r²SCAN gives Al$_5$Mn$_4$Ru (Pmmm) a site magnetic moment (max.) of 3.21 Bohr magnetons, a magnetization of 0.00 T, a Fermi-level spin polarization magnitude of 0.00 % and a FM stabilisation energy against the most favourable competing order of -17 meV per magnetic atom.
r2SCAN+rVV10 with HSE06 band edges gives a P-1 In$_4$Sn$_3$O$_{12}$ (001)/Pnma SrH$_2$ (100) stack a VBM of In$_4$Sn$_3$O$_{12}$ relative to SrH$_2$ of -1.91 eV and a CBM of In$_4$Sn$_3$O$_{12}$ relative to SrH$_2$ of -3.34 eV.
r²SCAN predicts that Mn$_5$Sn$_3$Zr$_2$ (I4/mmm) has an E$_{form}$ of -0.27 eV per atom.
r2SCAN with HSE06 band edges gives the point defect $\mathrm{Al_{Mg}}$ in Mg$_3$O$_6$W (R-3) an emission linewidth at room temperature for hole capture by the 0 charge state of 0.69 eV.
HSE gives N$_2$Sc$_3$ (P-3m1) a lowest zone-center optical phonon frequency (negative if imaginary) of 154.2 1/cm.
r2SCAN shifted to the HSE06 gap gives CuLiO$_2$ (C2/m) a n(0) of 2.34, an electronic contribution to the dielectric constant of 5.48, a 589 nm refractive index of 2.53, a birefringence in the long-wavelength limit of 0.964, a Δn(589 nm) of 1.166 and a direct-transition absorption onset at α = 1 × 10⁴ cm⁻¹ of 2.83 eV.
r2SCAN+D3(BJ) gives Ag$_2$BeO$_4$Ti (I-42m) an E$_{form}$ of -1.94 eV per atom.
r2SCAN+U+rVV10 predicts that Cl$_6$CrCs$_2$In (Fm-3m) has an electron effective mass m$_n$* (density of states) of 12 m_0, an effective density of states at the conduction band edge at room temperature of 1.1e+21 cm^-3, a CB1–CB2 separation within the CBM spin channel of 0.00 eV, a m$_h$* of 0.36 m_0, a density of states effective mass of holes of 0.81 m_0 and an effective DOS N$_v$ (T = 300 K) of 1.8e+19 cm^-3.
r2SCAN+rVV10 predicts that Cs$_2$PaSe$_3$ (Cmcm) has a cell volume per atom of 40.9 A^3/atom.
r2SCAN+SOC gives MnSc$_3$Te$_2$Zr$_3$ (P-62m) a μ₀M_spin of 0.18 T.
r2SCAN with HSE06 band edges predicts that the point defect $\mathrm{S_{i}}$ in ordered ZnSe$_{0.25}$S$_{0.75}$ (P-43m) has an unpaired-electron count n$_{unp}$ at a net charge of +1 of 1, an unpaired-electron count n$_{unp}$ at a net charge of 0 of 0.00 and an unpaired-electron count n$_{unp}$ at a net charge of -2 of 0.00.
r²SCAN gives a B$_2$Fe$_5$Si(102) slab (I4/mcm) a workfunction of 4.67 eV.